compound & space group & case & method & result \\
\hline
bridgmanite (MgSiO3) & Pnma & (010) surface, ending in O over Si, from the bulk band edges & hybrid DFT (HSE06) & surface ionization energy 8.80 eV \\
La₄As₃ & I4̄3d & - & DFT (r2SCAN) & superconducting gap 0.89 meV; gap spread 25 %; London penetration depth 120 nm; coherence length 27 nm; Sommerfeld coefficient with phonon enhancement 35 mJ/(K² mol of formula units); states of both spins at Fermi level 1.12 per eV per atom \\
C₁₁H₁₃N₃O₃ & P1̄ & - & r2SCAN+rVV10 & distance to the next valence band 0.01 eV \\
Ca6NbO8 & Cmmm & gap: G0W0, wavelength: 589, thickness: 500 & r2SCAN with independent particles and G0W0's gap, at long wavelengths & long-wave refractive index by independent particles 1.95; long-wave birefringence by independent particles 0.243 \\
P63/mmc InGaO3(0001) on C2/m MgV2O6(10-1) & - & - & r2SCAN+rVV10 & work of separation 1.07 J/m²; shortest distance across 1.92 Å; interface dipole 0.28 eV \\
U₂TlLi₃Se₆ & C2/m & - & hybrid DFT (HSE06) & calculated band gap 1.03 eV \\
MnHf₂ & C2/m & - & DFT (r2SCAN) & field gradient Vzz (Mn) 5.44 ×10²¹ V/m²; field gradient's asymmetry (Mn) 0.81; quadrupole coupling size (Mn) 43.4 MHz; highest NQR line (Mn) 11.8 MHz \\
In₇Ge₃ & P3̄ & - & DFT (PBEsol) & formation energy 0.03 eV/atom \\
EuPdP & P63/mmc & - & DFT (r2SCAN) & bulk modulus 90 GPa \\
(201)-oriented GaZnAgTe₃ surface & C222₁ & - & r2SCAN+rVV10 & surface energy 0.48 J/m2 \\
Ba4InSb4 & P42/nmc & - & r2SCAN+rVV10 & elastic constant (C11) 49.2 GPa; elastic constant (C12) 32.5 GPa; elastic constant (C13) 18.5 GPa; elastic constant (C33) 58.5 GPa; elastic constant (C44) 10.5 GPa; elastic constant (C66) 24.4 GPa \\
monolayer GaSe on Sn(101) & - & - & r2SCAN+rVV10 & unrelaxed work of separation 0.287 J/m²; spacing 3.39 Å; work function of the contact 4.14 eV; change of vacuum level on adding the sheet -0.0487 eV \\